DFT results

Within hybrid DFT (HSE06), RbNCO in R3m is found to have a cell volume (hexagonal axes) of 281.3 Å³ and a number of formula units Z of 3. Sr2ScRuO6 in C2/m was studied in DFT (r2SCAN), where its cell volume equals 253.0 Å³ and its number of formula units Z equals 2.